* IrCu2Al (P2/m): r2SCAN+SOC cell volume V 51.15 Å³, number of formula units Z 1, volume per atom 12.79 Å³
* Cs2NaPbBr5 (Cmc2_1): r2SCAN+rVV10 volume of the conventional unit cell 1338 Å³, number of atoms in the cell 36
* W2Ge (P-3m1): SevenNet-0 (machine-learned potential) unit cell volume (3 atoms) 47.64 Å³, volume per atom 15.88 Å³
* RuPtCuAl (F-43m): rVV10 unit cell volume 232.0 Å³, number of formula units Z 4